Within MACE-MPA-0 (machine-learned potential), Ba4Al3InSn4H4 (P3m1) is found to have a G_VRH of 26.05 GPa, an aggregate Young's modulus Y (VRH) of 63.83 GPa, an elastic tensor component C11 of 88.53 GPa, an elastic tensor component C12 of 28.25 GPa, an elastic tensor component C13 of 22.26 GPa and an elastic tensor component C33 of 45.86 GPa.

Within PET-OMAD-S (machine-learned potential), Mg2SiGePSb3 (No. 1) is found to have a G_VRH of 19.51 GPa, an aggregate Young's modulus Y (VRH) of 51.59 GPa, a max. Γ phonon freq. (computed cell) of 427.4 cm⁻¹, an excess enthalpy over a mechanical mixture of C2 Mg2Si2PSb3 and C2 Mg2Ge2PSb3 of -0.142 meV per atom, an isotropic Poisson ratio (VRH) of 0.322 and an aggregate compressional wave velocity VP of 4.272 km/s.

Within PET-OMat-S (machine-learned potential), Zr2Ir3CuSi4 (zirconium iridium copper silicide) (No. 115) is found to have a G_VRH of 44.32 GPa, an aggregate Young's modulus Y (VRH) of 123.1 GPa, an elastic tensor component C11 of 215.8 GPa, an elastic tensor component C12 of 153.8 GPa, an elastic tensor component C13 of 169.0 GPa and an elastic tensor component C33 of 265.2 GPa.

Sr2In (I4/mmm) was studied in PET-MAD-S 1.6 (machine-learned potential), where its G_VRH equals 13.14 GPa, its aggregate Young's modulus Y (VRH) equals 31.35 GPa, its elastic tensor component C11 equals 35.81 GPa, its elastic tensor component C12 equals 9.12 GPa, its elastic tensor component C13 equals 11.12 GPa and its elastic tensor component C33 equals 22.04 GPa.